According to HSE06+D3, tetragonal MgAu2F12 in P-4m2 has a unit-cell volume (Z = 1) of 233.4 Å³ and a volume per atom of 15.56 Å³.
According to DFT (r2SCAN), tetragonal Fe2Co in I4/mmm has a unit cell volume of 69.12 Å³ and a number of atoms in the cell of 6.
According to DFT (PBE), cubic U4Ru7Sb6 in Im-3m has a unit-cell volume (34 atoms) of 667.4 Å³.
According to DFT (PBEsol), rhombohedral PbSi3Ge4 in R3m has a conventional cell volume (hexagonal axes, Z = 3) of 563.6 Å³ and a volume per atom of 23.48 Å³.
At the AM05 level, cubic Heusler Ni2MnGa shows a unit cell volume of 186.1 Å³ and a number of formula units Z of 4.
At the DFT (r2SCAN) level, tetragonal CsRb(N3)2 in P4/mbm shows a unit cell volume of 645.1 Å³, a number of formula units Z of 4 and a volume per atom of 20.16 Å³.
According to DFT (r2SCAN), orthorhombic Co2Si has a volume of the unit cell (12 atoms) of 125.3 Å³.
According to MACE-MPA-0 (machine-learned potential), monoclinic Cd2SnGeP3As in Pc has a unit-cell volume of 413.1 Å³, a number of formula units Z of 2 and a volume per atom of 25.82 Å³.
According to DFT (PBEsol), antifluorite Li2Se in Fm-3m has a unit-cell volume of 210.3 Å³ and a number of atoms in the cell of 12.
At the DFT (PBEsol) level, half-Heusler TiRhSb in F-43m shows a unit cell volume (12 atoms) of 223.4 Å³.
According to DFT-LDA, In4As2NSb in Pm has a volume of the conventional unit cell (8 atoms) of 203.6 Å³.
According to r2SCAN+rVV10, dhcp Pd in P6_3/mmc has a cell volume V of 58.94 Å³ and a number of atoms in the cell of 4.